Computed values

SrFeCl4 in I4122; r2SCAN+U+rVV10; principal EFG component V<sub>zz</sub> at the Sr site: 1.28 ×10²¹ V/m²; EFG asymmetry (Sr): 0.85; Sr quadrupolar coupling magnitude: 9.41 MHz; max. NQR freq. (Sr): 1.47 MHz; principal EFG component V<sub>zz</sub> at the Fe site: 20.9 ×10²¹ V/m²; EFG asymmetry (Fe): 0.00
tetragonal Mg<sub>3</sub>(SO<sub>4</sub>)<sub>2</sub>(SeO<sub>4</sub>) in I4<sub>1</sub>/amd; r2SCAN+U, scaled to measurement; r²SCAN+U emission energy E<sub>em</sub> of Mn²⁺: 2.64 eV
Pm-3m LuPd(110) on Im-3m W(110); r2SCAN+rVV10; ideal work of separation (W<sub>sep</sub>): 3.45 J m⁻²; smallest cross-interface atomic separation: 2.58 Å; contact potential difference Φ(LuPd) − Φ(W): -1.45 eV
rhombohedral silicon oxide phosphate in R-3, F-for-O substitution (FO), Wyck. 18f, x/a = 0.06, y/b = 0.21, z/c = 0.96; r2SCAN with HSE06 band edges; spectral width of the emission at T = 300 K (h⁺ capture, initial q = -1): 0.92 eV
orthorhombic AgTeS<sub>2</sub> in Pmn2<sub>1</sub>; r2SCAN+rVV10; calculated E<sub>g</sub>: 0.00 eV
orthorhombic KF·2H<sub>2</sub>O in Pmc2<sub>1</sub>; r2SCAN+rVV10 and r2SCAN; C<sub>11</sub>: 39.0 GPa; C<sub>12</sub>: 22.1 GPa; C<sub>13</sub>: 18.5 GPa; C<sub>22</sub>: 33.6 GPa; C<sub>23</sub>: 23.6 GPa; C<sub>33</sub>: 36.1 GPa
CaMg2Al2N4 in Cm; PBEsol; bulk modulus K: 133 GPa
MgCuP in Pnma; r2SCAN; α<sub>a</sub> (300 K): 20.0 ×10⁻⁶ K⁻¹; axial thermal expansivity (1/b)(db/dT) at 300 K: 17.2 ×10⁻⁶ K⁻¹; axial thermal expansivity α<sub>c</sub> at 300 K: 15.9 ×10⁻⁶ K⁻¹
orthorhombic potassium ferrate in Pnma; HSE06; cell volume per atom: 16.9 Å³/atom
rhombohedral scandium iodide in R-3, Te-for-I substitution (TeI); r2SCAN+rVV10 with HSE06 band edges; charge-state transition level (+1/0) referenced to the VBM: 0.61 eV; charge-state transition level (+1/0) under the CBM: 2.43 eV; charge-state transition level (0/-1) referenced to the VBM: 1.38 eV; charge-state transition level (0/-1) under the CBM: 1.66 eV
monoclinic C<sub>4</sub>H<sub>5</sub>N<sub>2</sub>O<sub>3</sub>P in P2<sub>1</sub>/c, pressure: 4 GPa; M05-2X; calculated E<sub>g</sub>: 6.76 eV
rutile-like manganese dicyanamide; r2SCAN; average spin moment per Mn atom including induced moments: 5 μB
orthorhombic Cu<sub>2</sub>Zn<sub>3</sub>Al in Fddd; r2SCAN; optical dielectric constant (real part, 633 nm): -22; Im(ε) at 633 nm: 26
monoclinic Mn<sub>2</sub>TaTe<sub>6</sub> in C2/m; r2SCAN+rVV10; Te 5p PDOS per atom integrated over occupied states: 4.4; Te 5p-band center vs. E<sub>F</sub> (occupied states): -3.00 eV
Y4As3 in R-3m, (01-18) surface; r2SCAN+rVV10; work function Φ: 3.43 eV
orthorhombic WIr<sub>2</sub>Zn<sub>2</sub> in Cmmm; r2SCAN; optical dielectric constant (real part, 633 nm): -0.81; Im(ε) at 633 nm: 29